Calculated properties

monoclinic CaY₃Mn₄O₁₂ (No. 6) by r²SCAN+U => lattice vibrational free energy at 50 K 61 meV per atom, lattice vibrational free energy at 100 K 60 meV per atom, lattice vibrational free energy at 200 K 52 meV per atom, lattice vibrational free energy at 298 K 37 meV per atom, lattice vibrational free energy at 600 K -49 meV per atom, lattice vibrational free energy at 1000 K -218 meV per atom
Ag6SnF12 (R-3) by r²SCAN => lattice vibrational free energy at 50 K 34 meV per atom, lattice vibrational free energy at 100 K 29 meV per atom, lattice vibrational free energy at 200 K 7 meV per atom, lattice vibrational free energy at 298 K -24 meV per atom, lattice vibrational free energy at 600 K -163 meV per atom, lattice vibrational free energy at 1000 K -407 meV per atom
Ba6Ru2ON6 (R-3) by r²SCAN => lattice vibrational free energy at 50 K 39 meV per atom, lattice vibrational free energy at 100 K 34 meV per atom, lattice vibrational free energy at 200 K 14 meV per atom, lattice vibrational free energy at 298 K -16 meV per atom, lattice vibrational free energy at 600 K -149 meV per atom, lattice vibrational free energy at 1000 K -384 meV per atom
CuP2 (P21/c) by r²SCAN => lattice vibrational free energy at 50 K 48 meV per atom, lattice vibrational free energy at 100 K 46 meV per atom, lattice vibrational free energy at 200 K 33 meV per atom, lattice vibrational free energy at 298 K 11 meV per atom, lattice vibrational free energy at 600 K -96 meV per atom, lattice vibrational free energy at 1000 K -295 meV per atom